Calculations on a freestanding sheet of AgBiCl₄ with GLLB-SC yield a theoretical energy gap of 4.06 eV. Calculations on Au₂Ga₂Sb (I4/mmm) with r2SCAN, from the optical spectrum yield an intraband plasma energy ħω_p of 7.43 eV. Calculations on Ta2Ga6SnC (R-3m) (wavelength: 532, thickness: 10) with PBEsol yield a lowest plasma energy E_p over electric-field directions of 3.55 eV, a second-highest principal plasma energy divided by the highest of 1, a reflectance at 532 nm of 82 %, a −ε_1/ε_2 at 532 nm of 1.24, a L* value of 92 and an a* of -1. With PBE, we obtain for Zr₆Os₇Si₅ (Pmm2) a formation energy of -0.72 eV/atom.